Simulation summary

Y2Pd2Pt4P [I4/mmm] by r2SCAN -> energy above hull 69 meV/atom, cohesive energy 5.71 eV/atom, states at Fermi level 0.43 per eV per atom, unenhanced Sommerfeld coefficient 9.18 mJ/(mol K²), density 12.58 g/cm³, formation energy with spin-orbit coupling -0.951 eV/atom
Hf3Cu8 [Pnma] by r2SCAN -> energy above hull 1 meV/atom, cohesive energy 4.74 eV/atom, states at Fermi level 0.57 per eV per atom, unenhanced Sommerfeld coefficient 14.6 mJ/(mol K²), density 11.22 g/cm³, formation energy with spin-orbit coupling -0.174 eV/atom